First-principles data

DFT-PBE predicts that Sn2Mo3F13 in P-1 has a unit cell volume of 330.3 Å³ and a number of formula units Z of 1.

DFT-PBEsol gives ZrTiGeSi₃ in C2 a unit cell volume of 185.7 Å³ and a number of atoms in the cell of 12.

MACE-MPA-0 (machine-learned potential) gives Cu₂PbGe₃As₆ in P1 a unit cell volume of 286.5 Å³ and a number of formula units Z of 1.

r2SCAN+U predicts that Cs₂NaPuF₆ in Fm-3m has a unit cell volume of 775.6 Å³ and a number of atoms in the cell of 40.

DFT-r2SCAN predicts that Ca₂HfO₄ in I4/mmm has a unit cell volume (14 atoms) of 197.0 Å³.

DFT-PBEsol gives BeSSe₄ in I-4 a unit cell volume (Z = 2) of 253.0 Å³ and a volume per atom of 21.09 Å³.

DFT-r2SCAN predicts that ThOsH₆ in R-3m has a unit cell volume (hexagonal axes, Z = 3) of 208.1 Å³.

r2SCAN+rVV10 predicts that Cs2RbCa2F7 in I4/mmm has a unit cell volume of 465.1 Å³ and a number of formula units Z of 2.

PET-OMat-S (machine-learned potential) predicts that B2 CoAl in Pm-3m has a unit cell volume of 23.18 Å³ and a number of formula units Z of 1.

DFT-r2SCAN gives RbBeP in P-6m2 a unit cell volume of 67.21 Å³ and a number of atoms in the cell of 3.

SevenNet-0 (machine-learned potential) predicts that Li₂HN in R3m has a unit cell volume (hexagonal axes) of 103.5 Å³ and a number of formula units Z of 3.

DFT-r2SCAN gives ScNi in Pm-3m a unit cell volume (2 atoms) of 31.16 Å³.

r2SCAN+D4 predicts that diborane(6) in C2/m has a unit cell volume (16 atoms) of 146.4 Å³.

r2SCAN+rVV10 gives KGe₂Te₂ in P-3m1 a unit cell volume of 163.6 Å³, a number of atoms in the cell of 5 and a volume per atom of 32.71 Å³.

DFT-r2SCAN gives tungsten diphosphide in Cmc2₁ a unit cell volume (Z = 4) of 177.5 Å³.

DFT-r2SCAN predicts that rhombohedral BTO has a unit cell volume (hexagonal axes, 15 atoms) of 195.4 Å³ and a volume per atom of 13.03 Å³.

SevenNet-0+D3(BJ) (machine-learned potential) predicts that Sc₅AlN₆ in C2/m has a unit cell volume (24 atoms) of 256.2 Å³.

DFT (LDA) gives Ge2SeTe in R-3m a unit cell volume (hexagonal axes, 12 atoms) of 278.0 Å³.

DFT-r2SCAN gives CoTaO₄ in P2/c a unit cell volume (Z = 2) of 120.1 Å³ and a volume per atom of 10.01 Å³.

DFT-r2SCAN gives La₂Al₃I₁₂Cl₃ in R3 a unit cell volume (hexagonal axes, 60 atoms) of 3847 Å³.

DFT-r2SCAN gives Y₄UP₅ in Immm a unit cell volume of 457.6 Å³, a number of formula units Z of 2 and a volume per atom of 22.88 Å³.

PET-OMat-S (machine-learned potential) predicts that VCr₅ in Cmmm has a unit cell volume of 141.5 Å³ and a number of formula units Z of 2.

r2SCAN+rVV10 predicts that Li4(I2)(TeO3)2 in P21/c has a unit cell volume (Z = 2) of 529.5 Å³.

DFT-PBE gives YF3 in P-3m1 a unit cell volume of 60.30 Å³ and a number of formula units Z of 1.